Cr5Al8 (space group R3m) was studied in r²SCAN, where its net magnetization equals 0.14 μ_B/atom. Within HSE, Sr2ZrIrO6 (space group C2/m) (at 2 gigapascals) is found to have a net magnetization of 0.10 μ_B/atom. Within r²SCAN, CuNi5Se8 (space group F-43m) is found to have a net magnetization of 0.11 μ_B/atom. spinel disodium molybdate was studied in r2SCAN+U+rVV10, where its net magnetization equals 0.00 μ_B/atom. Within r²SCAN, CrAgGe2 (space group P21) is found to have a net magnetization of 0.00 μ_B/atom. CaHf3TiSe8 (space group R-3m) was studied in r2SCAN+rVV10, where its net magnetization equals 0.02 μ_B/atom. Within r2SCAN+rVV10, CdZn2Sn3N6 (space group Pna2_1) is found to have a net magnetization of 0.00 μ_B/atom. platinum monosilicide (space group P6_3/mmc) was studied in r²SCAN, where its net magnetization equals 0.00 μ_B/atom.